First-principles data

Cu3ZrTe4 (P-43m) / r²SCAN+rVV10 / ΔE_hull: 68 meV atom⁻¹ / cohesion energy: 3.95 eV per atom / electronic DOS g(EF): 0.74 per eV per atom / bare linear specific-heat coefficient γb: 14.00 mJ/(mol K²) / ρ_calc: 6.30 g/cm³ / energy of formation including the spin-orbit interaction: -0.394 eV per atom
NiPtZn2 (P4/mmm) / r²SCAN / ΔE_hull: 12 meV atom⁻¹ / cohesion energy: 3.76 eV per atom / electronic DOS g(EF): 0.29 per eV per atom / bare linear specific-heat coefficient γb: 2.76 mJ/(mol K²) / ρ_calc: 12.3 g/cm³ / energy of formation including the spin-orbit interaction: -0.427 eV per atom
VPd2Au (P4/mmm) / r²SCAN / ΔE_hull: 11 meV atom⁻¹ / cohesion energy: 4.31 eV per atom / electronic DOS g(EF): 0.83 per eV per atom / bare linear specific-heat coefficient γb: 7.80 mJ/(mol K²) / ρ_calc: 12.48 g/cm³ / energy of formation including the spin-orbit interaction: -0.236 eV per atom
Sc4PdZn3 (P4/mmm) / r²SCAN / ΔE_hull: 0.0 meV atom⁻¹ / cohesion energy: 3.61 eV per atom / electronic DOS g(EF): 0.70 per eV per atom / bare linear specific-heat coefficient γb: 13.20 mJ/(mol K²) / ρ_calc: 5.47 g/cm³
Hf2TiZn5 (I4/mmm) / r²SCAN / ΔE_hull: 86 meV atom⁻¹ / cohesion energy: 3.29 eV per atom / electronic DOS g(EF): 0.35 per eV per atom / bare linear specific-heat coefficient γb: 6.72 mJ/(mol K²) / ρ_calc: 9.50 g/cm³ / energy of formation including the spin-orbit interaction: -0.194 eV per atom
AsTe (P-3m1) / r²SCAN+rVV10 / ΔE_hull: 37 meV atom⁻¹ / cohesion energy: 2.75 eV per atom / electronic DOS g(EF): 0.04 per eV per atom / bare linear specific-heat coefficient γb: 0.20 mJ/(mol K²) / ρ_calc: 6.29 g/cm³ / energy of formation including the spin-orbit interaction: 0.034 eV per atom
Y2Pt3InGa4 (P-4m2) / r²SCAN / ΔE_hull: 54 meV atom⁻¹ / cohesion energy: 4.81 eV per atom / electronic DOS g(EF): 0.45 per eV per atom / bare linear specific-heat coefficient γb: 10.7 mJ/(mol K²) / ρ_calc: 10.06 g/cm³ / energy of formation including the spin-orbit interaction: -0.900 eV per atom
TiIrSi (P-62m) / r²SCAN / ΔE_hull: 28 meV atom⁻¹ / cohesion energy: 6.53 eV per atom / electronic DOS g(EF): 0.63 per eV per atom / bare linear specific-heat coefficient γb: 4.41 mJ/(mol K²) / ρ_calc: 10.29 g/cm³ / energy of formation including the spin-orbit interaction: -1.034 eV per atom
Cu2AuZn8 (Imm2) / r²SCAN / ΔE_hull: 53 meV atom⁻¹ / cohesion energy: 2.17 eV per atom / electronic DOS g(EF): 0.22 per eV per atom / bare linear specific-heat coefficient γb: 5.8 mJ/(mol K²) / ρ_calc: 9.06 g/cm³ / energy of formation including the spin-orbit interaction: -0.082 eV per atom
ZrMn2Al10 (Cmcm) / r²SCAN / ΔE_hull: 55 meV atom⁻¹ / cohesion energy: 3.95 eV per atom / electronic DOS g(EF): 0.48 per eV per atom / bare linear specific-heat coefficient γb: 14.8 mJ/(mol K²) / ρ_calc: 3.89 g/cm³
CaRhAs2 (P4/nmm) / r²SCAN / ΔE_hull: 70 meV atom⁻¹ / cohesion energy: 4.18 eV per atom / electronic DOS g(EF): 0.51 per eV per atom / bare linear specific-heat coefficient γb: 4.80 mJ/(mol K²) / ρ_calc: 6.05 g/cm³
Eu4AsSe3 (I4/mmm) / r²SCAN+rVV10 / ΔE_hull: 0.0 meV atom⁻¹ / cohesion energy: 4.74 eV per atom / electronic DOS g(EF): 1.16 per eV per atom / bare linear specific-heat coefficient γb: 21.92 mJ/(mol K²) / ρ_calc: 6.85 g/cm³
Sr2Pd4AuSb3 (P-4m2) / r²SCAN / ΔE_hull: 13 meV atom⁻¹ / cohesion energy: 3.89 eV per atom / electronic DOS g(EF): 0.43 per eV per atom / bare linear specific-heat coefficient γb: 10.1 mJ/(mol K²) / ρ_calc: 8.46 g/cm³ / energy of formation including the spin-orbit interaction: -0.777 eV per atom
Y2SiSe (I41/amd) / r²SCAN / ΔE_hull: 12 meV atom⁻¹ / cohesion energy: 5.39 eV per atom / electronic DOS g(EF): 0.13 per eV per atom / bare linear specific-heat coefficient γb: 1.24 mJ/(mol K²) / ρ_calc: 4.79 g/cm³
YAg2CuF8 (P-1) / r²SCAN / ΔE_hull: 68 meV atom⁻¹ / cohesion energy: 4.16 eV per atom / electronic DOS g(EF): 0.35 per eV per atom / bare linear specific-heat coefficient γb: 10.0 mJ/(mol K²) / ρ_calc: 5.32 g/cm³
Y6Ge3TeSe2 (C2/m) / r²SCAN+rVV10 / ΔE_hull: 24 meV atom⁻¹ / cohesion energy: 5.41 eV per atom / electronic DOS g(EF): 0.12 per eV per atom / bare linear specific-heat coefficient γb: 3.5 mJ/(mol K²) / ρ_calc: 5.58 g/cm³ / energy of formation including the spin-orbit interaction: -1.560 eV per atom